We ran r2SCAN meta-GGA on YPt3P [P4mm] and found that its conventional cell volume is 86.74 Å³, its number of atoms in the cell is 5 and its volume per atom is 17.35 Å³.

We ran SevenNet-0 (machine-learned potential) on Sc4Ir2CoNi [C2/m] and found that its unit cell volume (16 atoms) is 261.2 Å³.